HSE06 predicts that ScInNb2S8 in P2 has an average distance between Sc and its 6 nearest neighbours of 2.586 Å and an average distance between In and its 6 nearest neighbours of 2.631 Å.